Simulation summary

DFT-r2SCAN run on RaCaScNbO6 (F-43m, No. 216) finished: conventional cell volume (Z = 4) = 549.8 Å³
DFT-r2SCAN run on TaPd2Ge3 (Pmc21) finished: cell volume = 196.1 Å³, number of atoms in the cell = 12